First-principles data

monoclinic Ga4TiO8 (space group #12), 600 K; r²SCAN; phononic part of the thermal conductivity 4.8 W/m·K; isotopically pure lattice thermal conductivity 4.8 W/m·K; polycrystalline lattice thermal conductivity (100 nm grain size) 4.0 W/m·K; lattice thermal diffusivity αL 1.4 mm²/s; volumetric heat capacity at constant volume 3.40 MJ/(m³ K); heat-capacity-weighted anharmonic phonon linewidth as a percentage of frequency 5.4
Li2ZrN2 (space group P-3m1), at 600 K; r²SCAN; phononic part of the thermal conductivity 6.0 W/m·K; isotopically pure lattice thermal conductivity 6.1 W/m·K; polycrystalline lattice thermal conductivity (100 nm grain size) 4.8 W/m·K; lattice thermal diffusivity αL 1.6 mm²/s; volumetric heat capacity at constant volume 3.74 MJ/(m³ K); heat-capacity-weighted anharmonic phonon linewidth as a percentage of frequency 4.6
matlockite-type calcium hydride bromide, 300 K; r2SCAN+rVV10; lattice contribution to the thermal conductivity parallel to a 5.4 W/m·K; κL,b 5.4 W/m·K; κL,c 1.8 W/m·K
orthorhombic NdCrS3 (space group #62), 600 K; r²SCAN; lattice contribution to the thermal conductivity parallel to a 1.7 W/m·K; κL,b 3.8 W/m·K; κL,c 1.9 W/m·K
tetragonal Ga2SiTe (space group #122), 600 K; r2SCAN+rVV10; phononic part of the thermal conductivity 5.5 W/m·K; isotopically pure lattice thermal conductivity 5.6 W/m·K; polycrystalline lattice thermal conductivity (100 nm grain size) 3.1 W/m·K; lattice thermal diffusivity αL 3.5 mm²/s; volumetric heat capacity at constant volume 1.59 MJ/(m³ K); heat-capacity-weighted anharmonic phonon linewidth as a percentage of frequency 1.5
CdSiN2 (space group Pna21), at 300 K; r²SCAN; lattice contribution to the thermal conductivity parallel to a 24 W/m·K; κL,b 27 W/m·K; κL,c 29 W/m·K
monoclinic Y4C7 (space group #14), 300 K; r²SCAN; lattice contribution to the thermal conductivity parallel to a 8.1 W/m·K; κL,b 5.6 W/m·K; κL,c 5.8 W/m·K
Sr2FeO3Cl (space group P4/nmm), at 600 K; r2SCAN+U; lattice contribution to the thermal conductivity parallel to a 2.6 W/m·K; κL,b 2.6 W/m·K; κL,c 0.88 W/m·K
tetragonal Al2MoO6 (space group #136), 600 K; r²SCAN; lattice contribution to the thermal conductivity parallel to a 5.8 W/m·K; κL,b 5.8 W/m·K; κL,c 4.9 W/m·K
Ba2WN3 (space group P-1), at 300 K; r²SCAN; lattice contribution to the thermal conductivity parallel to a 2.3 W/m·K; κL,b 2.4 W/m·K; κL,c 2.8 W/m·K
trigonal SrCa2S3 (space group #164), 600 K; r²SCAN; phononic part of the thermal conductivity 4.2 W/m·K; isotopically pure lattice thermal conductivity 4.2 W/m·K; polycrystalline lattice thermal conductivity (100 nm grain size) 3.2 W/m·K; lattice thermal diffusivity αL 2.5 mm²/s; volumetric heat capacity at constant volume 1.66 MJ/(m³ K); heat-capacity-weighted anharmonic phonon linewidth as a percentage of frequency 2.3
monoclinic GaNbO4 (gallium orthoniobate) (space group #12), 300 K; r²SCAN; phononic part of the thermal conductivity 8.9 W/m·K; isotopically pure lattice thermal conductivity 8.9 W/m·K; polycrystalline lattice thermal conductivity (100 nm grain size) 5.3 W/m·K; lattice thermal diffusivity αL 3.6 mm²/s; volumetric heat capacity at constant volume 2.48 MJ/(m³ K); heat-capacity-weighted anharmonic phonon linewidth as a percentage of frequency 2.4
BaSrSi (space group Pnma), at 600 K; r²SCAN; phononic part of the thermal conductivity 0.63 W/m·K; isotopically pure lattice thermal conductivity 0.63 W/m·K; polycrystalline lattice thermal conductivity (100 nm grain size) 0.56 W/m·K; lattice thermal diffusivity αL 0.55 mm²/s; volumetric heat capacity at constant volume 1.14 MJ/(m³ K); heat-capacity-weighted anharmonic phonon linewidth as a percentage of frequency 5.1
LiErP4O12 (space group C2/c), at 600 K; r²SCAN; phononic part of the thermal conductivity 1.7 W/m·K; isotopically pure lattice thermal conductivity 1.7 W/m·K; polycrystalline lattice thermal conductivity (100 nm grain size) 1.5 W/m·K; lattice thermal diffusivity αL 0.58 mm²/s; volumetric heat capacity at constant volume 2.89 MJ/(m³ K); heat-capacity-weighted anharmonic phonon linewidth as a percentage of frequency 4.0
tetragonal AgCuCdSiSe4 (space group #82), 300 K; r²SCAN; phononic part of the thermal conductivity 1.1 W/m·K; isotopically pure lattice thermal conductivity 1.1 W/m·K; polycrystalline lattice thermal conductivity (100 nm grain size) 0.76 W/m·K; lattice thermal diffusivity αL 0.70 mm²/s; volumetric heat capacity at constant volume 1.62 MJ/(m³ K); heat-capacity-weighted anharmonic phonon linewidth as a percentage of frequency 4.3
SrZnO2 (space group R-3m), at 600 K; r²SCAN; lattice contribution to the thermal conductivity parallel to a 4.2 W/m·K; κL,b 4.2 W/m·K; κL,c 6.6 W/m·K
La2PN (space group P2/c), at 600 K; r²SCAN; lattice contribution to the thermal conductivity parallel to a 1.4 W/m·K; κL,b 1.4 W/m·K; κL,c 2.4 W/m·K
CuPt-ordered GaAs0.5P0.5 (space group #160), 600 K; r²SCAN; lattice contribution to the thermal conductivity parallel to a 19 W/m·K; κL,b 19 W/m·K; κL,c 17 W/m·K
Zr2O(PO4)2 (space group Cmce), at 300 K; r²SCAN; phononic part of the thermal conductivity 5.5 W/m·K; isotopically pure lattice thermal conductivity 5.6 W/m·K; polycrystalline lattice thermal conductivity (100 nm grain size) 4.0 W/m·K; lattice thermal diffusivity αL 2.7 mm²/s; volumetric heat capacity at constant volume 2.07 MJ/(m³ K); heat-capacity-weighted anharmonic phonon linewidth as a percentage of frequency 2.1 [experiment: thermal conductivity 4.01 W/(m K) (β, ceramic, 298 K, about 96% dense)]
orthorhombic Gd2IrO6 (space group #19), 300 K; r²SCAN; lattice contribution to the thermal conductivity parallel to a 3.8 W/m·K; κL,b 3.9 W/m·K; κL,c 3.5 W/m·K
monoclinic VO2 (vanadium(IV) oxide) (space group #15), 600 K; r2SCAN+U; phononic part of the thermal conductivity 7.0 W/m·K; isotopically pure lattice thermal conductivity 7.0 W/m·K; polycrystalline lattice thermal conductivity (100 nm grain size) 5.5 W/m·K; lattice thermal diffusivity αL 2.2 mm²/s; volumetric heat capacity at constant volume 3.15 MJ/(m³ K); heat-capacity-weighted anharmonic phonon linewidth as a percentage of frequency 2.3
stibioclaudetite (SbAsO3) (space group P21/c), at 300 K; r2SCAN+rVV10; phononic part of the thermal conductivity 2.3 W/m·K; isotopically pure lattice thermal conductivity 2.3 W/m·K; polycrystalline lattice thermal conductivity (100 nm grain size) 1.9 W/m·K; lattice thermal diffusivity αL 1.1 mm²/s; volumetric heat capacity at constant volume 2.04 MJ/(m³ K); heat-capacity-weighted anharmonic phonon linewidth as a percentage of frequency 2.2
trigonal BaZn3(BO3)2F2 (space group #147), 600 K; r²SCAN; lattice contribution to the thermal conductivity parallel to a 1.5 W/m·K; κL,b 1.5 W/m·K; κL,c 1.1 W/m·K
tetragonal ordered GaSb0.5P0.5 (space group #115), 600 K; r2SCAN+rVV10; phononic part of the thermal conductivity 12 W/m·K; isotopically pure lattice thermal conductivity 13 W/m·K; polycrystalline lattice thermal conductivity (100 nm grain size) 6.1 W/m·K; lattice thermal diffusivity αL 7.3 mm²/s; volumetric heat capacity at constant volume 1.69 MJ/(m³ K); heat-capacity-weighted anharmonic phonon linewidth as a percentage of frequency 1.7